{"formula": "LuInSi2O7", "sg": "#5", "xc": "GGA-PBEsol", "unit-cell volume [Å³]": 269.7, "number of atoms in the cell": 22, "volume per atom [Å³]": 12.26}
{"formula": "LaBiOSe2", "sg": "P4/nmm", "xc": "vdW-DF3-opt2", "volume of the conventional unit cell [Å³]": 249.7, "number of formula units Z": 2}
{"formula": "La3AuGa2", "sg": "#123", "xc": "r²SCAN", "cell volume (6 atoms) [Å³]": 161.2, "volume per atom [Å³]": 26.86}
{"formula": "YbNbO4", "sg": "Cmmm", "xc": "GGA-PBE", "conventional cell volume [Å³]": 156.2, "number of atoms in the cell": 12}
{"formula": "Np2Rh3Ir3", "sg": "#47", "xc": "r²SCAN", "volume of the conventional unit cell [Å³]": 131.0, "number of formula units Z": 1}
{"formula": "SrSn2Bi2", "sg": "#166", "xc": "r2SCAN+rVV10", "cell volume (hexagonal axes) [Å³]": 505.8, "number of atoms in the cell": 15}
{"formula": "NaBiZr2O6", "sg": "#123", "xc": "MACE-MPA-0+D3(BJ) (machine-learned potential)", "unit cell volume (10 atoms) [Å³]": 142.1}
{"formula": "SrEuAs2", "sg": "#189", "xc": "r2SCAN+rVV10", "unit cell volume [Å³]": 351.1, "number of atoms in the cell": 12, "volume per atom [Å³]": 29.26}
{"formula": "ErAlO3", "sg": "Pnma", "xc": "r²SCAN", "unit-cell volume [Å³]": 199.8, "number of atoms in the cell": 20}
{"formula": "Nb6C5N", "sg": "#162", "xc": "PET-OMAD-S (machine-learned potential)", "unit cell volume [Å³]": 130.2, "number of atoms in the cell": 12}
{"formula": "NbMoGe4", "sg": "#123", "xc": "r²SCAN", "unit cell volume (Z = 1) [Å³]": 93.73}
{"formula": "GaAl2N3", "sg": "#139", "xc": "r²SCAN", "unit cell volume [Å³]": 103.7, "number of atoms in the cell": 12}
{"formula": "V3Mn4Co", "sg": "#229", "xc": "r²SCAN", "unit-cell volume (Z = 2) [Å³]": 205.8, "volume per atom [Å³]": 12.86}
{"formula": "MnNi2P", "sg": "Fm-3m", "xc": "LDA", "unit cell volume (Z = 4) [Å³]": 170.7, "volume per atom [Å³]": 10.67}
{"formula": "Ca2TiRuO6", "sg": "P4/mmm", "xc": "MACE-MPA-0 (machine-learned potential)", "unit cell volume [Å³]": 119.4, "number of atoms in the cell": 10, "volume per atom [Å³]": 11.94}
{"formula": "B2 IrAl", "xc": "GGA-PBE", "conventional cell volume (Z = 1) [Å³]": 27.43, "volume per atom [Å³]": 13.72}
{"formula": "ZnFeCrO4", "sg": "#115", "xc": "r²SCAN", "unit cell volume [Å³]": 292.9, "number of atoms in the cell": 28}
{"formula": "MgPt2", "sg": "#62", "xc": "r²SCAN", "conventional cell volume (Z = 4) [Å³]": 184.4}
{"formula": "IrRh", "sg": "#187", "xc": "LAK", "conventional cell volume (Z = 1) [Å³]": 29.19, "volume per atom [Å³]": 14.59}
{"formula": "VO2F", "sg": "#9", "xc": "r2SCAN+rVV10", "conventional cell volume (Z = 4) [Å³]": 186.7}
{"formula": "MnGeO4", "sg": "Cmmm", "xc": "MACE-MPA-0 (machine-learned potential)", "unit cell volume (Z = 2) [Å³]": 115.9}
{"formula": "Mg2PdSn2", "sg": "#141", "xc": "r²SCAN", "unit cell volume (20 atoms) [Å³]": 429.0, "volume per atom [Å³]": 21.45}
{"formula": "CaPb2SnTe4", "sg": "#10", "xc": "r²SCAN", "unit cell volume [Å³]": 270.5, "number of formula units Z": 1, "volume per atom [Å³]": 33.82}
{"formula": "Mg2VO5", "sg": "Pnnm", "xc": "r2SCAN+U", "unit cell volume [Å³]": 426.9, "number of formula units Z": 4, "volume per atom [Å³]": 13.34}
{"formula": "Na", "sg": "#229", "xc": "GGA-PBE", "volume of the unit cell [Å³]": 75.57, "number of atoms in the cell": 2}
{"formula": "Pt11Al5", "sg": "#10", "xc": "r²SCAN", "unit cell volume (16 atoms) [Å³]": 234.2, "volume per atom [Å³]": 14.64}
{"formula": "Cs2TlCuMn2Te4", "sg": "#134", "xc": "r2SCAN+rVV10", "unit cell volume (20 atoms) [Å³]": 675.2}
{"formula": "MgSiO3 ilmenite", "xc": "MS2", "unit-cell volume (hexagonal axes) [Å³]": 262.5, "number of atoms in the cell": 30, "volume per atom [Å³]": 8.750}
{"formula": "ZrNiSi", "sg": "#186", "xc": "PET-OMat-S (machine-learned potential)", "unit cell volume (6 atoms) [Å³]": 92.10, "volume per atom [Å³]": 15.35}
{"formula": "In4BAs2Sb3", "sg": "R3m", "xc": "GGA-PBEsol", "unit cell volume (hexagonal axes, Z = 3) [Å³]": 857.9}
{"formula": "Bi2AlS4Br", "sg": "#6", "xc": "r2SCAN+D4", "unit cell volume (8 atoms) [Å³]": 229.4}
{"formula": "FeB-type TiSi", "sg": "Pnma", "xc": "r2SCAN+rVV10", "volume of the unit cell (Z = 4) [Å³]": 117.3, "volume per atom [Å³]": 14.66}